{"formula": "CaTi2O4", "sg": "I4_1/a", "xc": "r²SCAN+U", "formation energy per atom [eV atom⁻¹]": -3.2}
{"formula": "ε-Fe5Al8", "xc": "DFT-PBEsol", "formation energy per atom [eV atom⁻¹]": -0.3}
{"formula": "Sr2Cu2Si", "sg": "C2/c", "xc": "DFT (r2SCAN)", "L* value": 78, "a* (CIELAB colour)": 0.00, "color parameter b*": 4, "colour coordinate C* (CIELAB)": 4}
{"formula": "Sc3CuAu2", "sg": "P4/mmm", "xc": "DFT (r2SCAN)", "plasma frequency ωp [eV]": 5.26, "root mean square (RMS) electron velocity on the Fermi surface [×10⁵ m/s]": 5.76, "interconnect figure of merit ρλ [×10⁻¹⁶ Ω m²]": 10.7, "lowest free-carrier plasma energy [eV]": 4.76, "maximum Drude plasma frequency [eV]": 5.49, "ρ0λ along the best axis [×10⁻¹⁶ Ω m²]": 9.42}
{"formula": "KMgBN2", "sg": "I-4m2", "xc": "evGW@r²SCAN", "calculated direct gap Eg,dir [eV]": 3.618}
{"formula": "cubic Gd2O3", "experimental value": "Curie-Weiss temperature = -17 K", "xc": "DFT (r2SCAN)", "Curie–Weiss temperature [K]": -29}
{"formula": "CoNi2", "sg": "I4/mmm", "case": "+1% biaxial strain in the (001) plane", "xc": "mBEEF", "density of electronic states g(E) within roughly 0.2 eV on either side of the Fermi level [states/eV per atom]": 0.743, "mean Fermi velocity ⟨vF⟩ [10⁵ m/s]": 3.997, "spin polarisation in the vicinity of the Fermi level [%]": -58.76, "largest atomic spin magnetic moment [μ_B]": 1.924, "E_strained − E_unstrained [meV atom⁻¹]": 2.360, "half-trace of the in-plane stress tensor (compression negative) [GPa]": 3.226}
{"formula": "film of LiB3O5 (100) on TeO3 (01-12)", "xc": "r²SCAN+rVV10", "interface separation energy [J/m2]": 1.62, "shortest interatomic distance across the interface [Å]": 1.50, "interfacial dipole [eV]": -1.88}
{"formula": "AgZn2InTe4", "sg": "I-42m", "case": "lithium at the zinc position (LiZn), optimal growth conditions for forming the defect", "xc": "r²SCAN+rVV10 with HSE06 band edges", "defect formation energy with EF halfway between the VBM and CBM [eV]": -0.05}
{"formula": "CeHf7O16", "sg": "P1", "xc": "DFT (r2SCAN)", "remark": "signs depend on the cell's orientation", "piezoelectric stress constant (e31) [C/m2]": 0.30, "piezoelectric stress constant (e32) [C/m2]": -0.02, "piezoelectric stress constant (e33) [C/m2]": 0.35, "piezoelectric stress constant (e34) [C/m2]": -0.18, "piezoelectric stress constant (e35) [C/m2]": -0.09, "piezoelectric stress constant (e36) [C/m2]": 0.09}
{"formula": "VCrFeSi(110) slab", "sg": "F-43m", "case": "t_film = 6.0 Å", "xc": "DFT-PBEsol", "work function Φ [eV]": 4.8}
{"formula": "DyMg", "sg": "Pm-3m", "xc": "DFT (r2SCAN)", "average Dy Bader charge [e]": 0.68, "average Mg Bader charge [e]": -0.68}
{"formula": "KRhSe2", "sg": "R-3m", "case": "under uniaxial strain of +1% in the [0001] direction", "xc": "hybrid DFT (HSE06)", "a-axis lattice constant [Å]": 3.821, "lattice constant c [Å]": 21.72, "mass per unit volume [g/cm^3]": 5.442, "mean NN distance [Å]": 2.705, "minimum first-shell distance around Se [Å]": 2.518, "distance from selenium to the furthest atom in its first coordination sphere [Å]": 2.518}
{"formula": "LiLa2FeO6", "sg": "R-3", "xc": "r²SCAN+U", "E above hull [meV atom⁻¹]": 0.0, "mass per unit volume [g/cm^3]": 6.43}
{"formula": "ZrSiTe", "sg": "P4/nmm", "xc": "r²SCAN+rVV10", "high-frequency edge of the phonon DOS [cm^-1]": 340, "average phonon frequency [cm^-1]": 191, "Debye temperature from the first moment of the phonon density of states [K]": 367, "largest gap in the vibrational density of states (VDOS) [cm^-1]": 9, "zero-point energy correction [meV atom⁻¹]": 35.6, "gravimetric heat capacity at constant volume (298 K) [J/g·K]": 0.280}
{"formula": "CdIn4P4Se", "sg": "R3m", "case": "phosphorus vacancy (VP), site 3a: 0 0 0.05", "xc": "hybrid DFT (HSE06)", "remark": "further charges may be stable", "E(3+/+) - E_VBM [eV]": 0.37, "E_CBM - E(3+/+) [eV]": 0.88, "E(+/−) - E_VBM [eV]": 1.17, "E_CBM - E(+/−) [eV]": 0.08}